Simulation summary

monoclinic ordered HgAl₁.₅Ga₀.₅Se₂ (space group Cm); PET-MAD-S 1.6 (machine-learned potential); formation energy -0.60 eV per atom
cubic ZnBa₄ (space group Pm-3m); r2SCAN; field gradient Vzz (Zn) 0.00 ×10²¹ V/m²
non-crystalline Si₄N₂O₅, oxygen-site bromine; HSE06 (remark: this method missed its lab check in oxides; a learned potential made the glass; HSE06 spreads holes too much in silica; only 3 of 6 sites gave a value); standard deviation over sites of the vertical level above valence band (charge 0 to +1) 0.90 eV; standard deviation over sites of the vertical level above valence band (charge 0 to -1) 1.20 eV
orthorhombic GaZn₆Mn₂ (space group Fmmm); r2SCAN; electrons per atom (filled shells, Ga 4p) 3.3; band centre from the Fermi level (filled shells, Ga 4p) -3.92 eV
ZnSiPAs (space group I212121); PBEsol; volume 19.9 Å³ per atom
trigonal Bi₆RhBa₂ (space group P-3m1); r2SCAN+rVV10; shear modulus 11.8 GPa; Young's modulus 32.7 GPa; Poisson ratio 0.38; density 9.58 g/cm³; hydrostatic bulk modulus 45.7 GPa; universal anisotropy index 0.41
rhombohedral ordered Rb₀.₈K₀.₂H (space group R-3m), biaxially strained by -1% in the (0001) plane; LDA; computed band gap 2.45 eV
orthorhombic La₂Te₂S (space group Cmc2₁), at 600 kelvin; r2SCAN+rVV10; lattice thermal conductivity 0.89 W/(m K); isotopically pure lattice thermal conductivity 0.90 W/(m K); lattice thermal conductivity in 100 nm grains 0.76 W/(m K); lattice thermal diffusivity 0.72 mm²/s; isochoric heat capacity 1.24 MJ/(m³ K); heat capacity weighted anharmonic linewidth percent of frequency 3.1